DFT results

monoclinic hafnium titanium sulfide (HfTiS4) (space group C2/m)
functional: HSE06 with spin–orbit coupling
600 K conductivity-to-relaxation-time ratio (undoped): 0.00031 ×10¹⁸ per Ω m s
900 K conductivity-to-relaxation-time ratio (undoped): 0.021 ×10¹⁸ per Ω m s